Al<sub>2</sub>As<sub>3</sub>In<sub>2</sub>P (P1, No. 1) by r²SCAN => cell volume (16 atoms) 397.2 Å³
Al<sub>4</sub>P<sub>5</sub>Sc (I-4, No. 82) by SevenNet-l3i5 (machine-learned potential) => conventional cell volume (Z = 2) 440.0 Å³